[DFT-HSE06] PdFe5B2 (palladium iron boride) [Immm] (remark: doubtful: it relaxed to a cell whose proportions differ from the given one's by over 8%): DOS near E_F (about ±0.2 eV) = 0.266 states/eV per atom, spin polarization around the Fermi energy = -24.38 %, maximum spin magnetic moment on a single atom = 3.046 μB
[TASK] intermetallic Ni3Co3Ga2 [Pmmm], +3.6% biaxial strain parallel to (001): DOS near E_F (about ±0.2 eV) = 0.911 states/eV per atom, spin polarization around the Fermi energy = -61.06 %, maximum spin magnetic moment on a single atom = 1.893 μB
[DFT-PBEsol] intermetallic TiNiGa [P-62m], -0.5% biaxial strain parallel to (10-10): DOS near E_F (about ±0.2 eV) = 0.665 states/eV per atom, energy difference ΔE with respect to the unstrained lattice = 0.560 meV per atom, avg. in-plane stress (+ = tension) = -1.418 GPa
[rVV10] Au2P2Se3S [P1]: DOS near E_F (about ±0.2 eV) = 0.214 states/eV per atom